MgSiO₃ perovskite by rigid-ion Morse (force field) => cell volume V (20 atoms) 173.7 Å³
TiTa₃C₄ (titanium tantalum carbide) (Pm3̄m) by r2SCAN meta-GGA => cell volume V (8 atoms) 87.12 Å³, volume per atom 10.89 Å³
AlPb2PS6 (Fm-3m) by DFT (PBEsol) => cell volume V (40 atoms) 783.5 Å³
Pt₃P₂Se₂ (I2₁3) by DFT (PBE) (remark: doubtful) => cell volume V (Z = 4) 658.7 Å³
K₂CrOCl₅ (Cm) by DFT (PBEsol) => cell volume V (18 atoms) 462.2 Å³
Gd₃MnAlS₇ (gadolinium manganese aluminum sulfide) (P6₃) by PBE+U => cell volume V 511.7 Å³, number of atoms in the cell 24
Pr₂CoRu₃Si₄ (praseodymium cobalt ruthenium silicide) (P4̄m2) by r2SCAN meta-GGA => cell volume V 170.4 Å³, number of formula units Z 1
Cr₃Fe intermetallic (Pm3̄n) by PET-OMat-S (machine-learned potential) => cell volume V (Z = 2) 90.45 Å³
TiAu₃Zn intermetallic (C2/m) by r2SCAN meta-GGA => cell volume V 331.4 Å³, number of atoms in the cell 20, volume per atom 16.57 Å³
NaZn₂Ge₂ (sodium zinc germanide) (I4/mmm) by MACE-MPA-0 (machine-learned potential) => cell volume V (10 atoms) 198.8 Å³
GdHgSbO (P4/nmm) by r2SCAN meta-GGA => cell volume V 174.7 Å³, number of atoms in the cell 8
CaCdP₈ (calcium cadmium phosphide) (P1) by r2SCAN meta-GGA => cell volume V (10 atoms) 220.1 Å³
Y₄SbPTe₂ (P2/m) by r2SCAN+rVV10 => cell volume V (8 atoms) 220.5 Å³
Fe₆ZnGe (iron zinc germanide) (P2/m) by MACE-MPA-0 (machine-learned potential) => cell volume V (8 atoms) 99.79 Å³
Lu₂Pd₂Pb intermetallic (P4/mbm) by DFT (PBE) => cell volume V (10 atoms) 219.1 Å³
Mg₂Pt₉Ru intermetallic (P4/mmm) by MS-B86bl => cell volume V 177.7 Å³, number of formula units Z 1, volume per atom 14.81 Å³
RbNaS (rubidium sodium sulfide) (P4/nmm) by r2SCAN meta-GGA => cell volume V 166.2 Å³, number of formula units Z 2
AuRhO2 (P63/mmc) by r2SCAN meta-GGA => cell volume V 101.6 Å³, number of atoms in the cell 8
Pd₂AuIn₄ intermetallic (C2/m) by BLYP => cell volume V (14 atoms) 343.8 Å³
SrZrO₃ (strontium zirconium oxide) (P4mm) by DFT (PBE) => cell volume V 73.21 Å³, number of formula units Z 1
L21 ScCu₂Al by r2SCAN+SOC => cell volume V 233.6 Å³, number of atoms in the cell 16, volume per atom 14.60 Å³
Al₄PAs₃ (Amm2) by PET-OMat-S+D3(BJ) (machine-learned potential) => cell volume V 353.7 Å³, number of formula units Z 2
(NH4)2OsBr6 (I4/mmm) by r2SCAN+rVV10 => cell volume V 542.0 Å³, number of atoms in the cell 34
Nb (Im-3m) by CHGNet 0.3.0 (machine-learned potential) => cell volume V (2 atoms) 36.93 Å³
Lu4Cu3ZnSn4 (P3m1) by r2SCAN meta-GGA => cell volume V 247.3 Å³, number of formula units Z 1, volume per atom 20.61 Å³
In₂Ga₂AlPAs₄ (Cm) by PET-OMat-S (machine-learned potential) => cell volume V 505.6 Å³, number of formula units Z 2, volume per atom 25.28 Å³
LaMgInTe₃ (lanthanum magnesium indium telluride) (Cmcm) by r2SCAN+rVV10 => cell volume V (Z = 4) 835.2 Å³, volume per atom 34.80 Å³
Al₃InSb₄ (aluminum indium antimonide) (Pm3̄m) by PET-OMat-S (machine-learned potential) => cell volume V 201.7 Å³, number of atoms in the cell 8
Hf2Zr3Ga3 (P63/mcm) by DFT (PBEsol) => cell volume V (Z = 2) 312.2 Å³, volume per atom 19.51 Å³
RhCo₇ intermetallic (P6̄m2) by DFT (PBEsol) => cell volume V (8 atoms) 87.14 Å³
LiSrLa₃ZnSb₂O₁₂ (Pc) by r2SCAN meta-GGA => cell volume V (40 atoms) 512.8 Å³
Pt₆InSn intermetallic (P4/mmm) by r2SCAN meta-GGA => cell volume V (8 atoms) 129.8 Å³